In6GaBi4 [P-6m2] by r2SCAN+rVV10 => states at the Fermi level 0.44 per eV per atom
Nb5Mo [P-3m1] by DFT-HSE06 => lowest optical phonon at the zone centre (negative if imaginary) 130.7 cm⁻¹
Zr4AgIn3 [I4/mmm] by DFT-r2SCAN => mean interband ε2 from 800 to 2500 nm 31
InBi4 [C2/m] by r2SCAN+rVV10 => computed band gap 0.0 eV
YMg4S5 [I4/mmm] by DFT-r2SCAN => electrons per atom (filled shells, Y 4d) 2.3, electrons per atom (filled shells, S 3p) 5.3, band centre from the Fermi level (filled shells, S 3p) -5.57 eV
Pt(110) on an YbSi2(10-11) substrate, lattice match 3 by r2SCAN+rVV10 => work of separation 4.67 J/m², shortest distance across 2.31 Å
HfTi2Ni2 [P4/mbm] by DFT-r2SCAN => interband ε2 (0.5 eV) 83, interband ε2 (0.75 eV) 72, interband ε2 (1 eV) 58, interband ε2 (1.25 eV) 45, interband ε2 (1.5 eV) 31, interband ε2 (2 eV) 20
AgAl(SO4)2 [C2/m], electron transport by HSE06 with spin–orbit coupling => Seebeck coefficient at 900 K (doping 1e+18 per cm³) -572 μV/K, Seebeck coefficient at 900 K (doping 1e+19 per cm³) -375 μV/K, Seebeck coefficient at 900 K (doping 1e+20 per cm³) -188 μV/K, Seebeck coefficient at 900 K (doping 1e+21 per cm³) -53 μV/K
CdIn2SnAs4 [I-42m] by DFT-r2SCAN => lowest optical phonon at the zone centre (negative if imaginary) 49.27 cm⁻¹, mean lattice thermal conductivity at 300 K 13.19 W/(m K), lattice thermal conductivity across the c axis at 300 K 13.12 W/(m K), lattice thermal conductivity along the c axis at 300 K 13.33 W/(m K), mean lattice thermal conductivity at 300 K with a single isotope of each element 13.37 W/(m K)
CaCd2S3 [C2/m], fixed CaMg2S3 cell by DFT-HSE06 => mean electron mass 0.42 m_e
BaBi6O4(PO4)4 [P-1], (1-10) surface, ending in Bi over O by DFT-r2SCAN => outer atoms move out from slab middle (Bi) -0.32 Å
MgZn2BeTe4 [Pc] by DFT-r2SCAN => bulk modulus 48 GPa
ScPd3Ga3 [R-3] by DFT-r2SCAN => field gradient Vzz (Sc) 1.63 ×10²¹ V/m², field gradient's asymmetry (Sc) 0.00, quadrupole coupling size (Sc) 8.69 MHz, highest NQR line (Sc) 1.86 MHz, field gradient Vzz (Pd) 5.26 ×10²¹ V/m², field gradient's asymmetry (Pd) 0.27
Na5SiAs3 [P21/c] by DFT-r2SCAN => shear modulus 16.5 GPa, Young's modulus 41.8 GPa, Poisson ratio 0.27, density 2.99 g/cm³, hydrostatic bulk modulus 29.5 GPa, universal anisotropy index 0.49
SrGe2O5 [P-1], T = 300 K by DFT-r2SCAN => cubic forces at classical thermal displacements percent of harmonic 15, four phonon percent of heat carrying phonons scattering 7, tunnelling percent of conductivity 10
CaAg2O4 [I41/a], T = 300 K by DFT-r2SCAN => cubic forces at classical thermal displacements percent of harmonic 16, four phonon percent of heat carrying phonons scattering 4, tunnelling percent of conductivity 3